Computed values

Task: estimate the Stillinger-Weber (force field) result for CdHgSeTe (Pmm2).
Answer: unit-cell volume 123.1 Å³, number of atoms in the cell 4 and volume per atom 30.78 Å³

Task: estimate the DFT (r2SCAN) result for Os6Pb4O19 (I23).
Answer: unit-cell volume (Z = 2) 781.3 Å³ and volume per atom 13.47 Å³

Q: What does DFT (r2SCAN) give for InSc3 (Pm-3m)?
A: The volume of the unit cell (Z = 1) is 92.64 Å³ and the volume per atom is 23.16 Å³.

Q: What does DFT (r2SCAN) give for TaMn2Ba4SbO11F (I4mm)?
A: The cell volume V (40 atoms) is 546.8 Å³.

Q: What does rigid-ion Morse (force field) give for Sr2GeO4 (Ama2)?
A: The unit-cell volume is 454.1 Å³ and the number of atoms in the cell is 28.

Task: estimate the DFT-PBEsol result for FeNaO2 (C2/m).
Answer: volume of the unit cell 83.16 Å³ and number of atoms in the cell 8

Task: estimate the DFT (r2SCAN) result for Zr2In2Sc2N3 (P-3m1).
Answer: cell volume V 139.4 Å³, number of formula units Z 1 and volume per atom 15.49 Å³

Q: What does r2SCAN+U give for UCrAlO6 (P-31c)?
A: The conventional cell volume (Z = 2) is 194.2 Å³.